DFT results

compound, space group, system, method, remark, result
VPd2Au6, "C2/m, monoclinic", -, r2SCAN, -, size of the spin moment per vanadium atom with spin-orbit interaction included 2.23 μB
C8H20AgBiI5N, "P-1, triclinic", -, r²SCAN+rVV10, -, convex hull distance ΔE_hull 53 meV/atom; atomization energy per atom 3.75 eV atom⁻¹; mass per unit volume 3.57 g/cm3; ΔEf with SOC -0.235 eV atom⁻¹
Ag2AlGaSe4, "I-4, tetragonal", -, MS2, doubtful: it includes the strain energy of another functional's geometry, formation enthalpy -0.5 eV atom⁻¹
KLiYF5, P21/c, "Mg on Li's site, in the growth that favours it most", r²SCAN with HSE06 band edges, further charges may be stable, E_form at the VBM (q = +1) -6.46 eV
TaPd, "P4/nmm, tetragonal", "Mn-for-Pd substitution, site fraction 1/16", SevenNet-l3i5 (machine-learned potential), -, substitution energy E_sub 0.9 eV
Sc4RhCo2Zn, "R-3m, rhombohedral", -, PBEsol, -, density of states within about 0.4 eV of the Fermi energy 0.584 states/eV per atom; highest spin moment of any atom 0.000 μB
NbTaGe, "P4/nmm, tetragonal", -, PBEsol, without LO-TO splitting, highest Γ-point phonon frequency 260 1/cm
Sm2Ta2O7Cl2, "C2/m, monoclinic", -, r2SCAN, -, minimum Ta–O interatomic distance 1.90 Å; minimum Sm–O interatomic distance 2.35 Å; minimum Sm–Cl interatomic distance 2.86 Å
LaZn2Al2, "P4/mmm, tetragonal", -, PBEsol, -, lowest optical phonon frequency at Γ (imaginary shown as negative) 129.1 1/cm; ρph(300 K) in the ab plane 14.08 μΩ·cm; phonon-induced electrical resistivity in the c direction at 300 K 18.84 μΩ·cm; dimensionless electron–phonon coupling λel-ph 0.246; 300 K electron mean free path 13.79 nm
Zr4TiZn, Cmmm, -, r2SCAN, -, 4d-projected electron count per Zr site in the occupied bands 3.2; centre of gravity of the occupied Zr 4d states with respect to the Fermi energy -1.36 eV; 3d-projected electron count per Ti site in the occupied bands 2.9; centre of gravity of the occupied Ti 3d states with respect to the Fermi energy -1.12 eV; 3d-projected electron count per Zn site in the occupied bands 9.9; centre of gravity of the occupied Zn 3d states with respect to the Fermi energy -7.02 eV
BaZn6Ge2, P4/mmm, -, r2SCAN, -, average Bader volume per Ba atom 26.0 Å^3; average Bader volume per Zn atom 15.4 Å^3; average Bader volume per Ge atom 24.3 Å^3
In4PAs3, "R-3m, rhombohedral", -, HSE06, doubtful: it includes the strain energy of another functional's geometry, formation enthalpy -0.1 eV atom⁻¹
Ga4Al2P3As3, "P-4m2, tetragonal", [100] axis strained uniaxially by +4.5%, r²SCAN+D4, doubtful, static εr 12
V3C2As, "P6_3/mmc, hexagonal", -, r2SCAN, -, 3d-projected electron count per V site in the occupied bands 3.9; centre of gravity of the occupied V 3d states with respect to the Fermi energy -3.26 eV; 2p-projected electron count per C site in the occupied bands 3.3; centre of gravity of the occupied C 2p states with respect to the Fermi energy -4.70 eV; 4s-projected electron count per As site in the occupied bands 1.6; centre of gravity of the occupied As 4s states with respect to the Fermi energy -12.04 eV
Ag2CuSn, F-43m, -, r2SCAN, -, 5p-projected electron count per Sn site in the occupied bands 3.4; centre of gravity of the occupied Sn 5p states with respect to the Fermi energy -3.58 eV
CdHfN2, "R-3m, rhombohedral", "temperature: 600, bands: hse06, carriers: holes, doping: 19", "AMSET without the carriers' screening of phonons (r²SCAN's bands fitted to HSE06's, with spin-orbit coupling)", -, "thermoelectric power from AMSET for 10¹⁹ holes/cm³ at 600 K 456 μV K⁻¹; AMSET power factor S²σ at optimal hole doping at 600 K 25.0 μW/(cm K²); maximum p-type power factor along the best axis at 600 K from AMSET 26.0 μW/(cm K²); p-type power factor anisotropy at 600 K (AMSET, best-axis peak over worst-axis value at the same doping) 1.1; maximum p-type thermoelectric figure of merit at 600 K (assumed κL) 0.88"